Calculated properties

G0W0@r2SCAN (with r2SCAN's spin-orbit coupling added) predicts that hexagonal zinc sulphide has a computed offset of the smallest direct gap above the band gap in G0W0 with SOC of 0.00 eV.
G0W0@r2SCAN (with r2SCAN's spin-orbit coupling added) predicts that orthorhombic BiSeBr (bismuth selenobromide) [Pnma] has a computed offset of the smallest direct gap above the band gap in G0W0 with SOC of 0.05 eV.